- C9H9BrO [P2_1/c]: r²SCAN+rVV10 energy separation between the two highest valence bands 0.00 eV
- Pd2PtSi [Fmmm]: r2SCAN average partial charge on palladium by Bader partitioning -0.22 e, average partial charge on platinum by Bader partitioning -0.80 e, average partial charge on silicon by Bader partitioning 1.24 e
- K2SrCr2O8 (potassium strontium chromium oxide) [R-3m]: r2SCAN bulk modulus 46 GPa
- SrAu2O4 (strontium gold oxide) [I4_1/a], strontium self-interstitial, atomic chemical potentials pinned by the products of host decomposition: r²SCAN with HSE06 band edges (remark: further charges may be stable) energy of defect formation with the Fermi level at the gap centre 5.19 eV
- Ag-Ga-Al compound Ag3Ga2Al6 [R-3m]: r2SCAN ωp 7.24 eV, vF,rms 9.73 ×10⁵ m/s, bulk resistivity × electron mean free path 9.81 ×10⁻¹⁶ Ω m², smallest intraband plasma frequency 5.68 eV, largest intraband plasma frequency 7.90 eV, figure of merit ρλ along the optimal transport axis 8.45 ×10⁻¹⁶ Ω m²
- Ba-Rh-Zn compound BaRh2Zn2 [I4/mmm], (100) facet, 6.7-Å-thick slab: r²SCAN+SOC theoretical Eg 0.00 eV
- La3ThN4 (lanthanum thorium nitride) [Pm-3m]: r2SCAN elastic shear modulus 78 GPa, Young's modulus 198 GPa
- Zr5C3As2 [R-3m]: r2SCAN bulk modulus 180 GPa
- Y-Fe-Al compound YFeAl3 [Pnma]: r2SCAN C11 164 GPa, C12 38.0 GPa, C13 52.3 GPa, C22 164 GPa, C23 61.6 GPa, C33 160 GPa
- Sr2SnSe3 [P-3m1]: r²SCAN+rVV10 in-plane (ab) hole effective mass 1.2 mₑ, hole effective mass along [001] 0.54 mₑ
- Ce(SO4)2·4H2O [Fddd], electron carriers: r²SCAN with spin–orbit coupling (remark: The undoped crystal's own electrons and holes change the coefficient by 10 μV/K or more up to 10¹⁸ per cm³ at 600 K and up to 10²⁰ at 900 K, and the second set's often at heavier doping and lower temperature too. Those values, of which some even have their sign reversed, hang on the gap, and on giving electrons and holes the same relaxation time. r2SCAN usually makes a gap too narrow. HSE06 gives these bands a gap of 2.56 eV; The electrons are so heavy that they may hop rather than move in bands, which the calculation assumes) Seebeck coefficient at 900 K and a carrier concentration of 1e+18 cm⁻³ 761 μV/K, Seebeck coefficient at 900 K and a carrier concentration of 1e+20 cm⁻³ -490 μV/K, Seebeck coefficient at 900 K and a carrier concentration of 1e+21 cm⁻³ -305 μV/K
- LuBiO3 (lutetium bismuth oxide) [Pnma]: r2SCAN mean LO phonon frequency ωLO 57 meV
- Fe-Ga compound Fe5Ga [P-3m1]: PET-OMat-S (machine-learned potential) lowest ω_opt(Γ) (< 0 if imaginary) 141.3 cm-1
- Pt4Si (platinum silicide) [Cmmm]: r2SCAN theoretical density 17.38 g/cc, energy above the convex hull of competing phases 13 meV atom⁻¹, cohesive energy of the solid 5.95 eV atom⁻¹, density of states at the Fermi level 0.45 per eV per atom
- Ti-Bi compound TiBi2 [Fddd]: r2SCAN main component Vzz of the EFG tensor at Ti -3.43 ×10²¹ V/m², ηQ(Ti) 0.23, Ti quadrupolar coupling magnitude 20.5 MHz, highest ν_NQR(Ti) 4.37 MHz
- Sc2Ni3Ge4 [Cmce]: r2SCAN worst-axis ρ0λ 17.9 ×10⁻¹⁶ Ω m²